First-principles data

Crystal	Space group	System	Theory	Result
calcium cadmium phosphide (CaCd2P2)	P-3m1, no. 164	holes	r2SCAN with spin–orbit coupling	Seebeck coefficient (1e+18 cm⁻³ doping, 900 K) 665 μV/K; Seebeck coefficient (1e+19 cm⁻³ doping, 900 K) 468 μV/K; Seebeck coefficient (1e+20 cm⁻³ doping, 900 K) 273 μV/K; Seebeck coefficient (1e+21 cm⁻³ doping, 900 K) 104 μV/K
BeSiAsP	I212121	electrons	HSE06 with spin–orbit coupling	Seebeck coefficient (1e+18 cm⁻³ doping, 900 K) -559 μV/K; Seebeck coefficient (1e+19 cm⁻³ doping, 900 K) -365 μV/K; Seebeck coefficient (1e+20 cm⁻³ doping, 900 K) -197 μV/K; Seebeck coefficient (1e+21 cm⁻³ doping, 900 K) -95 μV/K
potassium sodium chromium oxide (K3NaCr2O8)	P-3m1, no. 164	holes	HSE06 with spin–orbit coupling	Seebeck coefficient (1e+18 cm⁻³ doping, 900 K) 888 μV/K; Seebeck coefficient (1e+19 cm⁻³ doping, 900 K) 690 μV/K; Seebeck coefficient (1e+20 cm⁻³ doping, 900 K) 492 μV/K; Seebeck coefficient (1e+21 cm⁻³ doping, 900 K) 293 μV/K
Hg2P2O7·2H2O	P-1, no. 2	electrons	r2SCAN with spin–orbit coupling	Seebeck coefficient (1e+18 cm⁻³ doping, 900 K) -553 μV/K; Seebeck coefficient (1e+19 cm⁻³ doping, 900 K) -356 μV/K; Seebeck coefficient (1e+20 cm⁻³ doping, 900 K) -171 μV/K
Zr2InC MAX phase	-	electrons	HSE06 with spin–orbit coupling	Seebeck coefficient (1e+18 cm⁻³ doping, 900 K) 7 μV/K; Seebeck coefficient (1e+19 cm⁻³ doping, 900 K) 7 μV/K; Seebeck coefficient (1e+20 cm⁻³ doping, 900 K) 7 μV/K
KCa(CO3)F	P-6m2, no. 187	holes	r2SCAN with spin–orbit coupling	Seebeck coefficient (1e+18 cm⁻³ doping, 900 K) 739 μV/K; Seebeck coefficient (1e+19 cm⁻³ doping, 900 K) 540 μV/K; Seebeck coefficient (1e+20 cm⁻³ doping, 900 K) 342 μV/K; Seebeck coefficient (1e+21 cm⁻³ doping, 900 K) 146 μV/K
Hf7ZrO16	P-1	electrons	hybrid DFT (HSE06)	Seebeck coefficient (1e+18 cm⁻³ doping, 900 K) -706 μV/K; Seebeck coefficient (1e+19 cm⁻³ doping, 900 K) -508 μV/K; Seebeck coefficient (1e+20 cm⁻³ doping, 900 K) -311 μV/K; Seebeck coefficient (1e+21 cm⁻³ doping, 900 K) -122 μV/K
c-Na3PSe4	-	holes	HSE06 with spin–orbit coupling	Seebeck coefficient (1e+18 cm⁻³ doping, 900 K) 695 μV/K; Seebeck coefficient (1e+19 cm⁻³ doping, 900 K) 497 μV/K; Seebeck coefficient (1e+20 cm⁻³ doping, 900 K) 303 μV/K; Seebeck coefficient (1e+21 cm⁻³ doping, 900 K) 138 μV/K